Simulation summary

Task: estimate the GGA-PBEsol result for the (001) surface of CrPd3Au (space group C2/c) (9.0 Å film) (remark: not the ground state).
Answer: mean density of states in a window of roughly ±0.2 eV centred on E_F 1.120 states/eV per atom, electron spin polarization in an energy window around E_F 59.55 % and largest local magnetic moment (spin contribution) 3.450 μ_B

Q: What does r²SCAN give for cubic Ti6GaSn (space group Pm-3)?
A: The average net Bader charge per Ti atom is 0.59 e, the average net Bader charge per Ga atom is -1.69 e and the average net Bader charge per Sn atom is -1.85 e.

Task: estimate the LDA result for monoclinic HfTiWAl2Ga (space group Cm) (superlattice, 1/1 stacking).
Answer: mean density of states in a window of roughly ±0.4 eV centred on E_F 0.684 states/eV per atom

Q: What does r²SCAN give for cubic Cr6GaGe (space group Pm-3)?
A: The normalized volume derivative of the magnetic moment, (V/M)(dM/dV) is 2.57.

Q: What does HSE give for TlAlPo2 (space group I4/mcm) (+4.5% biaxial strain in the (001) plane, other dimensions held)?
A: The strong-absorption onset (α = 10 μm⁻¹) is 1.942 eV, the reflectance R at λ = 589 nm is 35.09 %, the refractive index n (λ = 589 nm) is 3.783, the Im(ñ) at 589 nm is 0.661, the refractive index n (λ = 193 nm) is 1.492 and the Im(ñ) at 193 nm is 2.165.

Q: What does r²SCAN give for a random alloy of NiRhSi (space group Pnma)?
A: The ΔH_mix is -2.6 meV per atom, the interaction parameter of mixing Ω_mix is -0.015 eV per shared site, the calculated density is 8.71 g/cc and the V/V_Vegard − 1 is 1.7 %.

Task: estimate the r2SCAN+rVV10 result for hexagonal Zr2At3Br3 (space group P-62m).
Answer: mean atoms-in-molecules (AIM) basin volume for Zr 15.1 Å^3, mean atoms-in-molecules (AIM) basin volume for At 49.2 Å^3 and mean atoms-in-molecules (AIM) basin volume for Br 38.9 Å^3

Q: What does r²SCAN give for orthorhombic YPS (space group Pnma)?
A: The DOS at E_F is 0.012 per eV per atom.

Q: What does r2SCAN+rVV10 give for layered monoclinic GeS2 (at T = 300 K)?
A: The 100 × F_cubic/F_harmonic at classical thermal displacements is 16, the four-phonon percentage of the total scattering rate of heat-carrying phonons is 18 and the wave-like tunneling share of κ_L in percent is 16.

Q: What does r²SCAN give for monoclinic Fe2Sb3As (space group Pm)?
A: The Fe 3d projected DOS at the Fermi level (states/eV per Fe atom) is 0.52, the Sb 5s projected DOS at the Fermi level (states/eV per Sb atom) is 0.012, the Sb 5p projected DOS at the Fermi level (states/eV per Sb atom) is 0.15, the As 4s projected DOS at the Fermi level (states/eV per As atom) is 0.009 and the As 4p projected DOS at the Fermi level (states/eV per As atom) is 0.11.

Q: What does r²SCAN give for Y5Ge4 (space group Cmce)?
A: The optical dielectric constant (real part, 633 nm) is 4.9 and the ε″(633 nm) is 14.

Task: estimate the HSE result for orthorhombic ReO2 (space group Pbcn).
Answer: computed band gap 1.1 eV